Simulation summary

FrCeS2 in R-3m | r2SCAN+rVV10 | per-atom electron population of the occupied Ce(5d) states 1.7 | per-atom electron population of the occupied Ce(4f) states 1.2 | normalized first moment of the occupied Ce 4f projected density of states about the VBM -0.31 eV | per-atom electron population of the occupied S(3p) states 4.9 | normalized first moment of the occupied S 3p projected density of states about the VBM -2.97 eV